DFT results

With r²SCAN, we obtain for Ba<sub>2</sub>Ga<sub>3</sub>Al<sub>4</sub>Ge [#115] a volume of the conventional unit cell (Z = 1) of 227.6 Å³ and a volume per atom of 22.76 Å³.

With GGA-PBEsol, we obtain for Ru<sub>2</sub>Ni<sub>4</sub>Al<sub>2</sub>C [#123] a volume of the conventional unit cell of 102.9 Å³, a number of atoms in the cell of 9 and a volume per atom of 11.43 Å³.

With SevenNet-0 (machine-learned potential), we obtain for Sn<sub>5</sub>S<sub>2</sub>Se<sub>3</sub> [#166] a volume of the conventional unit cell (hexagonal axes) of 799.9 Å³ and a number of formula units Z of 3.

With GGA-PBE, we obtain for PdRuOs<sub>4</sub> [#67] a volume of the conventional unit cell of 356.8 Å³, a number of atoms in the cell of 24 and a volume per atom of 14.87 Å³.

With rev-vdW-DF2, we obtain for Ge<sub>2</sub>SbGaS<sub>5</sub> [#156] a volume of the conventional unit cell of 186.7 Å³ and a number of formula units Z of 1.

Calculations on SrTi<sub>2</sub>GeO<sub>6</sub> [#123] with GGA-PBEsol yield a volume of the conventional unit cell (Z = 1) of 115.5 Å³.

Calculations on Nb2Zn3Al [R-3m] with r²SCAN yield a volume of the conventional unit cell (hexagonal axes) of 269.1 Å³ and a number of formula units Z of 3.

With r2SCAN+U, we obtain for Fe<sub>3</sub>O<sub>2</sub>F<sub>5</sub> [#14] a volume of the conventional unit cell (40 atoms) of 465.2 Å³.